{"compound": "RhNi2AgAl4", "space_group": "P4/mmm, #123", "method": "SCAN", "volume of the unit cell [Å³]": 103.6, "number of atoms in the cell": 8}
{"compound": "NaAgS", "space_group": "I4/mmm, #139", "method": "DFT-PBE", "volume of the unit cell [Å³]": 682.7, "number of formula units Z": 8}
{"compound": "Zn4TeSe3", "space_group": "I-42m", "method": "r2SCAN+rVV10", "volume of the unit cell [Å³]": 381.0, "number of formula units Z": 2}
{"compound": "La4Zn2O", "space_group": "I4/mmm, #139", "method": "DFT (r2SCAN)", "volume of the unit cell (Z = 2) [Å³]": 377.4}
{"compound": "Ca4Bi2O", "space_group": "I4/mmm, #139", "method": "DFT (r2SCAN)", "volume of the unit cell [Å³]": 370.3, "number of atoms in the cell": 14}
{"compound": "HfCo2Si2", "space_group": "I4/mmm, #139", "method": "PET-OMAD-S (machine-learned potential)", "volume of the unit cell [Å³]": 129.8, "number of atoms in the cell": 10}
{"compound": "YOs", "space_group": "Pm-3m, #221", "method": "DFT (r2SCAN)", "volume of the unit cell [Å³]": 39.36, "number of formula units Z": 1}
{"compound": "Na4BaCu3F12", "space_group": "Im-3, #204", "method": "r2SCAN+U", "volume of the unit cell [Å³]": 515.6, "number of atoms in the cell": 40}